- Pd8AsS2 (C2/m, monoclinic): r²SCAN Pd 4d orbital occupancy per atom 9.2, palladium 4d band centre (filled states only, Fermi level at zero) -2.98 eV, As 4s orbital occupancy per atom 1.6, arsenic 4s band centre (filled states only, Fermi level at zero) -12.18 eV, As 4p orbital occupancy per atom 3.4, arsenic 4p band centre (filled states only, Fermi level at zero) -5.07 eV
- Fe4Zn (I4/m, tetragonal): r²SCAN Fe 3d orbital occupancy per atom 6.8, iron 3d band centre (filled states only, Fermi level at zero) -2.62 eV, Zn 3d orbital occupancy per atom 9.9, zinc 3d band centre (filled states only, Fermi level at zero) -7.51 eV
- Y2FeIrGa4 (Amm2, orthorhombic): r²SCAN Y 4d orbital occupancy per atom 2.1, yttrium 4d band centre (filled states only, Fermi level at zero) -2.58 eV, Fe 3d orbital occupancy per atom 6.7, iron 3d band centre (filled states only, Fermi level at zero) -2.64 eV, Ir 5d orbital occupancy per atom 8.1, iridium 5d band centre (filled states only, Fermi level at zero) -2.73 eV
- Tl3Cu2PdBr8 (P-3m1): r2SCAN+U+rVV10 Tl 6s orbital occupancy per atom 2.0, thallium 6s band centre (filled states only, Fermi level at zero) -4.38 eV, Tl 6p orbital occupancy per atom 0.8, Cu 3d orbital occupancy per atom 9.7, copper 3d band centre (filled states only, Fermi level at zero) -2.64 eV, Pd 4d orbital occupancy per atom 8.8